DFT results

Gd4Ni6Al23 (space group No. 12) was studied in DFT (r2SCAN), where its formation energy equals -0.53 eV per atom. Within DFT-LDA, In2CO (space group No. 166) is found to have a formation energy of -0.13 eV per atom. CrNbO4 (chromium niobate) (space group No. 12) was studied in r2SCAN+U, where its formation energy equals -2.72 eV per atom. Within DFT (r2SCAN), Sm3Cu2CmO8 (space group No. 99) is found to have a formation energy of -2.86 eV per atom. Within DFT (r2SCAN), Ca7TiN6 (space group Ibam) is found to have a formation energy of -1.18 eV per atom. Within DFT (r2SCAN), CaMgO2 (space group P4/nmm) is found to have a formation energy of -2.85 eV per atom. IrMn2Al3 (space group No. 123) was studied in WC (remark: doubtful: it includes the strain energy of another functional's geometry), where its formation energy equals -0.45 eV per atom. Within PBEsol+D3, Zn2CdHgTeSe3 (space group No. 8) (remark: doubtful: it includes the strain energy of another functional's geometry) is found to have a formation energy of -0.37 eV per atom. Within DFT (r2SCAN), Ca3Cu2Au4 (space group No. 12) is found to have a formation energy of -0.59 eV per atom. Within DFT (r2SCAN), BaCuCr2O8 (space group P-1) is found to have a formation energy of -1.98 eV per atom. Within DFT (r2SCAN), SrNb6O16 (space group No. 38) is found to have a formation energy of -2.97 eV per atom. Within DFT (r2SCAN), K2NaZnF6 (space group No. 225) is found to have a formation energy of -2.65 eV per atom.